DFT results

r²SCAN+rVV10 gives Ge0.73Ga0.18Ta0.09O1.955 glass (remark: a learned potential made the glass) a Cahill–Pohl κ_min at 300 K of 0.69 W/m-K, a Cahill minimum lattice thermal conductivity κ_min at high temperature of 0.74 W/m-K, a longitudinal acoustic (LA) sound velocity vLA of 3.73 km s⁻¹ and a shear sound velocity of 2.17 km s⁻¹.
r²SCAN+rVV10 gives amorphous B69H21N10 at 1.824 g/cm³ (remark: a learned potential made the glass; the alloy has partly unmixed) a Cahill–Pohl κ_min at 300 K of 1.8 W/m-K, a Cahill minimum lattice thermal conductivity κ_min at high temperature of 3.0 W/m-K, a longitudinal acoustic (LA) sound velocity vLA of 9.89 km s⁻¹ and a shear sound velocity of 6.13 km s⁻¹.
r²SCAN+rVV10 predicts that amorphous Al56Ti29Sc15 oxide (remark: a learned potential made the glass) has a Cahill–Pohl κ_min at 300 K of 1.3 W/m-K, a Cahill minimum lattice thermal conductivity κ_min at high temperature of 1.7 W/m-K, a longitudinal acoustic (LA) sound velocity vLA of 7.33 km s⁻¹ and a shear sound velocity of 3.94 km s⁻¹.
r²SCAN+rVV10 predicts that Si0.74Ba0.26O1.74 glass (remark: a learned potential made the glass) has a Cahill–Pohl κ_min at 300 K of 0.82 W/m-K, a Cahill minimum lattice thermal conductivity κ_min at high temperature of 0.89 W/m-K, a longitudinal acoustic (LA) sound velocity vLA of 4.67 km s⁻¹ and a shear sound velocity of 2.64 km s⁻¹.
r²SCAN+rVV10 gives In0.56Sn0.24Zn0.2O1.52 glass (remark: a learned potential made the glass) a Cahill–Pohl κ_min at 300 K of 0.92 W/m-K, a Cahill minimum lattice thermal conductivity κ_min at high temperature of 1.0 W/m-K, a longitudinal acoustic (LA) sound velocity vLA of 5.02 km s⁻¹ and a shear sound velocity of 2.56 km s⁻¹.
r²SCAN+rVV10 predicts that Ta0.58Zr0.42O2.29 glass (remark: a learned potential made the glass) has a Cahill–Pohl κ_min at 300 K of 0.88 W/m-K, a Cahill minimum lattice thermal conductivity κ_min at high temperature of 0.96 W/m-K, a longitudinal acoustic (LA) sound velocity vLA of 4.59 km s⁻¹ and a shear sound velocity of 2.47 km s⁻¹.
r²SCAN+rVV10 gives Ge6S50Te44 glass (remark: a learned potential made the glass; its conductivities tend to be high) a Cahill–Pohl κ_min at 300 K of 0.26 W/m-K, a Cahill minimum lattice thermal conductivity κ_min at high temperature of 0.27 W/m-K, a longitudinal acoustic (LA) sound velocity vLA of 2.27 km s⁻¹ and a shear sound velocity of 1.21 km s⁻¹.
r²SCAN+rVV10 predicts that In0.73Si0.27O1.635 glass (remark: a learned potential made the glass) has a Cahill–Pohl κ_min at 300 K of 0.92 W/m-K, a Cahill minimum lattice thermal conductivity κ_min at high temperature of 1.0 W/m-K, a longitudinal acoustic (LA) sound velocity vLA of 5.07 km s⁻¹ and a shear sound velocity of 2.53 km s⁻¹.
r²SCAN+rVV10 predicts that Si0.95Zr0.05OxNy glass (N/(N+O) = 0.23) (remark: a learned potential made the glass) has a Cahill–Pohl κ_min at 300 K of 1.2 W/m-K, a Cahill minimum lattice thermal conductivity κ_min at high temperature of 1.5 W/m-K, a longitudinal acoustic (LA) sound velocity vLA of 6.82 km s⁻¹ and a shear sound velocity of 3.99 km s⁻¹.
r²SCAN+rVV10 predicts that amorphous silicon yttrium boron oxide (Y/(Si+Y+B) = 0.18, B/(Si+Y+B) = 0.05) (remark: a learned potential made the glass) has a Cahill–Pohl κ_min at 300 K of 0.96 W/m-K, a Cahill minimum lattice thermal conductivity κ_min at high temperature of 1.1 W/m-K, a longitudinal acoustic (LA) sound velocity vLA of 5.17 km s⁻¹ and a shear sound velocity of 3.02 km s⁻¹.
r²SCAN+rVV10 gives Zn0.54In0.31Al0.15O1.23 glass (remark: a learned potential made the glass) a Cahill–Pohl κ_min at 300 K of 0.95 W/m-K, a Cahill minimum lattice thermal conductivity κ_min at high temperature of 1.1 W/m-K, a longitudinal acoustic (LA) sound velocity vLA of 5.25 km s⁻¹ and a shear sound velocity of 2.59 km s⁻¹.
r²SCAN+rVV10 predicts that Si0.63Al0.37OxNy glass (N/(N+O) = 0.19) (remark: a learned potential made the glass) has a Cahill–Pohl κ_min at 300 K of 1.3 W/m-K, a Cahill minimum lattice thermal conductivity κ_min at high temperature of 1.6 W/m-K, a longitudinal acoustic (LA) sound velocity vLA of 7.21 km s⁻¹ and a shear sound velocity of 4.20 km s⁻¹.